Calculated properties

r2SCAN+U predicts that ZrVO<sub>4</sub> (11-1) [P2/c, no. 13] (top layer O, then 2 O) has a filled surface states above valence top of 0.11 eV and a tensile surface stress averaged over directions of 3.2 N/m.
r2SCAN+rVV10 gives a (001) slab of rubidium cadmium tribromide (RbCdBr<sub>3</sub>) [Pnma, no. 62] (top layer Br, then Rb) a filled surface states above valence top of 0.22 eV and a tensile surface stress averaged over directions of 0.0 N/m.
DFT-r2SCAN gives ATO-type aluminum orthophosphate (10-10) (top layer O (out of 4 O), then AlPO, O, 3 O (out of 4 O) and AlPO<sub>3</sub>) a filled surface states above valence top of 3.10 eV, an empty surface states below conduction bottom of 0.67 eV and a tensile surface stress averaged over directions of 0.2 N/m.
DFT-r2SCAN predicts that CaMg<sub>5</sub>As<sub>4</sub> (10-10) [P-3m1, no. 164] (top layer half a layer of Mg<sub>2</sub>As<sub>2</sub>, then half a layer of Mg<sub>2</sub>As<sub>2</sub> and CaMg) has a filled surface states above valence top of 0.31 eV and a tensile surface stress averaged over directions of -0.5 N/m.
DFT-r2SCAN predicts that a (011) slab of yttrium sulfate hydroxide (Y(SO<sub>4</sub>)(OH)) [P2<sub>1</sub>/c, no. 14] (top layer O (out of SO), then O (out of YO), half a layer of H, Y (out of YO), 2 O, S (out of SO) and 2 O) has a filled surface states above valence top of 0.48 eV, an empty surface states below conduction bottom of 0.21 eV and a tensile surface stress averaged over directions of 0.8 N/m.
r2SCAN+rVV10 gives Ba<sub>2</sub>MgBiSb (100) [Cmc2<sub>1</sub>, no. 36] (top layer Ba<sub>2</sub>MgBiSb, then Ba<sub>2</sub>MgBiSb) a filled surface states above valence top of 0.16 eV and a tensile surface stress averaged over directions of 0.0 N/m.